r2SCAN run on Ca2Cu3Al5 [Ibam] finished: nearest-neighbour Cu–Al distance = 2.44 Å, nearest-neighbour Ca–Al distance = 3.07 Å
r2SCAN run on Hf3PdAl3Ge2 [P-62m] finished: nearest-neighbour Pd–Al distance = 2.54 Å, nearest-neighbour Al–Ge distance = 2.62 Å, nearest-neighbour Hf–Pd distance = 2.75 Å
r2SCAN run on Y5Cu2Al [I4/mcm] finished: nearest-neighbour spacing d(Cu–Cu) = 2.74 Å, nearest-neighbour Y–Cu distance = 2.92 Å, nearest-neighbour Y–Al distance = 3.25 Å
r2SCAN+U run on KVF4 [Pna2_1] finished: nearest-neighbour V–F distance = 1.88 Å, nearest-neighbour K–F distance = 2.63 Å
r2SCAN+rVV10 run on K4Pu3HfS8 [R-3m] finished: nearest-neighbour Hf–S distance = 2.60 Å, nearest-neighbour Pu–S distance = 2.80 Å, nearest-neighbour K–S distance = 3.13 Å
r2SCAN run on Rb3Na2InF9 [P-3m1] finished: nearest-neighbour In–F distance = 2.07 Å, nearest-neighbour Na–F distance = 2.20 Å, nearest-neighbour Rb–F distance = 3.03 Å
r2SCAN run on MgTiCoPt [F-43m] finished: nearest-neighbour Mg–Co distance = 2.66 Å, nearest-neighbour Mg–Pt distance = 2.66 Å, nearest-neighbour Ti–Co distance = 2.66 Å
r2SCAN run on Sr2PtAgN [P4/mmm] finished: nearest-neighbour Pt–N distance = 1.92 Å, nearest-neighbour Sr–N distance = 2.71 Å, nearest-neighbour Sr–Ag distance = 3.32 Å
r2SCAN run on Na3Cd2IrO6 [C2/m] finished: nearest-neighbour Ir–O distance = 1.96 Å, nearest-neighbour Cd–O distance = 2.30 Å, nearest-neighbour Na–O distance = 2.33 Å
r2SCAN+U run on NiMn(SeO4)2 [P-3m1] finished: nearest-neighbour Se–O distance = 1.61 Å, nearest-neighbour Ni–O distance = 2.05 Å, nearest-neighbour Mn–O distance = 2.29 Å
r2SCAN+rVV10 run on C13H6F5N [P-1] finished: nearest-neighbour C–H distance = 1.08 Å, nearest-neighbour C–F distance = 1.32 Å, nearest-neighbour C–N distance = 1.34 Å, nearest-neighbour spacing d(C–C) = 1.35 Å
r2SCAN run on MgRh3In2 [P-3m1] finished: nearest-neighbour Rh–In distance = 2.71 Å, nearest-neighbour Mg–Rh distance = 2.74 Å
r2SCAN run on LaAuGa2Al4 [P4/mmm] finished: nearest-neighbour spacing d(Ga–Ga) = 2.44 Å, nearest-neighbour Au–Al distance = 2.61 Å, nearest-neighbour Ga–Al distance = 2.61 Å, nearest-neighbour La–Ga distance = 3.32 Å
r2SCAN+rVV10 run on K2TbDySe4 [P2/m] finished: nearest-neighbour Dy–Se distance = 2.87 Å, nearest-neighbour Tb–Se distance = 2.88 Å, nearest-neighbour K–Se distance = 3.26 Å
r2SCAN run on TiFeCo2 [Fm-3m] finished: nearest-neighbour Fe–Co distance = 2.52 Å, nearest-neighbour Ti–Co distance = 2.52 Å
r2SCAN run on Nb2RhTe4 [C2/m] finished: nearest-neighbour Rh–Te distance = 2.68 Å, nearest-neighbour Nb–Te distance = 2.73 Å
r2SCAN run on Sc6Fe2Pd [Immm] finished: nearest-neighbour spacing d(Fe–Fe) = 2.11 Å, nearest-neighbour Sc–Fe distance = 2.59 Å, nearest-neighbour Sc–Pd distance = 2.82 Å
r2SCAN+U run on Mn2(CO3)3 [P-1] finished: nearest-neighbour C–O distance = 1.24 Å, nearest-neighbour Mn–O distance = 1.87 Å
r2SCAN+U run on Rb3U2PuO9 [P3m1] finished: nearest-neighbour U–O distance = 2.07 Å, nearest-neighbour Pu–O distance = 2.21 Å, nearest-neighbour Rb–O distance = 3.05 Å
r2SCAN run on Fe3Ni12Si [P4/mmm] finished: nearest-neighbour spacing d(Ni–Ni) = 2.45 Å, nearest-neighbour Ni–Si distance = 2.45 Å, nearest-neighbour Fe–Ni distance = 2.48 Å
r2SCAN+U+rVV10 run on Mn(OH)Br [P6_3mc] finished: nearest-neighbour O–H distance = 0.97 Å, nearest-neighbour Mn–O distance = 2.19 Å, nearest-neighbour H–Br distance = 2.70 Å
r2SCAN run on La3MgNi2 [P4/mmm] finished: nearest-neighbour La–Ni distance = 2.99 Å, nearest-neighbour La–Mg distance = 3.57 Å
r2SCAN+U run on Sm2MnTiO6 [P2_1/c] finished: nearest-neighbour Ti–O distance = 1.96 Å, nearest-neighbour Mn–O distance = 2.15 Å, nearest-neighbour Sm–O distance = 2.29 Å
r2SCAN run on V3MoCr2 [P4/mmm] finished: nearest-neighbour V–Cr distance = 2.56 Å, nearest-neighbour V–Mo distance = 2.62 Å